First-principles data

When tricalcium diantimonide [No. 164] is calculated with r²SCAN+rVV10, the mean Bader effective charge Q_B of Ca is 1.40 e and the mean Bader effective charge Q_B of Sb is -2.10 e. When Na2MnRuO6 [P21/c] is calculated with r²SCAN+U, the mean Bader effective charge Q_B of Na is 0.89 e, the mean Bader effective charge Q_B of Mn is 2.05 e, the mean Bader effective charge Q_B of Ru is 2.26 e and the mean Bader effective charge Q_B of O is -1.01 e. When Br3 Sb1 Sr2 Yb1 [No. 123] is calculated with r²SCAN+rVV10, the mean Bader effective charge Q_B of Sr is 1.49 e, the mean Bader effective charge Q_B of Yb is 1.47 e, the mean Bader effective charge Q_B of Sb is -1.94 e and the mean Bader effective charge Q_B of Br is -0.84 e. We ran r2SCAN on As2 Ce2 O2 Os1 Rh1 [No. 115] and found that its mean Bader effective charge Q_B of Ce is 2.01 e, its mean Bader effective charge Q_B of Os is -0.34 e, its mean Bader effective charge Q_B of Rh is -0.33 e, its mean Bader effective charge Q_B of As is -0.35 e and its mean Bader effective charge Q_B of O is -1.32 e. We ran r2SCAN on Cs2(O2)(OH) [Fmmm] and found that its mean Bader effective charge Q_B of Cs is 0.86 e, its mean Bader effective charge Q_B of O is -0.73 e and its mean Bader effective charge Q_B of H is 0.47 e. We ran r2SCAN on K2GeF6 [P-3m1] and found that its mean Bader effective charge Q_B of K is 0.91 e, its mean Bader effective charge Q_B of Ge is 2.79 e and its mean Bader effective charge Q_B of F is -0.77 e. When K3 Ni1 O2 [No. 92] is calculated with r2SCAN, the mean Bader effective charge Q_B of K is 0.79 e, the mean Bader effective charge Q_B of Ni is 0.28 e and the mean Bader effective charge Q_B of O is -1.32 e. We ran r2SCAN on Ag4 Bi2 O5 [No. 52] and found that its mean Bader effective charge Q_B of Ag is 0.52 e, its mean Bader effective charge Q_B of Bi is 1.80 e and its mean Bader effective charge Q_B of O is -1.14 e. When Cr1 Rh6 Zn5 [No. 65] is calculated with r2SCAN, the mean Bader effective charge Q_B of Cr is 1.03 e, the mean Bader effective charge Q_B of Rh is -0.54 e and the mean Bader effective charge Q_B of Zn is 0.44 e. When Nb2 Sb1 V1 [No. 40] is calculated with r2SCAN, the mean Bader effective charge Q_B of Nb is 0.33 e, the mean Bader effective charge Q_B of V is 0.52 e and the mean Bader effective charge Q_B of Sb is -1.19 e. We ran r²SCAN+rVV10 on K3TaPo2Se2 [Fmm2] and found that its mean Bader effective charge Q_B of K is 0.80 e, its mean Bader effective charge Q_B of Ta is 1.60 e, its mean Bader effective charge Q_B of Po is -0.97 e and its mean Bader effective charge Q_B of Se is -1.03 e. We ran r2SCAN on Al1 F6 In1 [No. 163] and found that its mean Bader effective charge Q_B of In is 2.27 e, its mean Bader effective charge Q_B of Al is 2.65 e and its mean Bader effective charge Q_B of F is -0.82 e. We ran r2SCAN on N-Nb2O5 [C2/m] and found that its mean Bader effective charge Q_B of Nb is 2.88 e and its mean Bader effective charge Q_B of O is -1.15 e. We ran r²SCAN+rVV10 on C13H23ClO [P21] and found that its mean Bader effective charge Q_B of C is 0.06 e, its mean Bader effective charge Q_B of H is 0.03 e, its mean Bader effective charge Q_B of O is -1.14 e and its mean Bader effective charge Q_B of Cl is -0.36 e. We ran r²SCAN+rVV10 on Cu1 I1 Se3 [No. 166] and found that its mean Bader effective charge Q_B of Cu is 0.41 e, its mean Bader effective charge Q_B of Se is 0.00 e and its mean Bader effective charge Q_B of I is -0.41 e. We ran r2SCAN on C1 Ge1 Na1 O7 P1 [No. 11] and found that its mean Bader effective charge Q_B of Na is 0.91 e, its mean Bader effective charge Q_B of Ge is 2.65 e, its mean Bader effective charge Q_B of C is 2.32 e, its mean Bader effective charge Q_B of P is 3.92 e and its mean Bader effective charge Q_B of O is -1.40 e.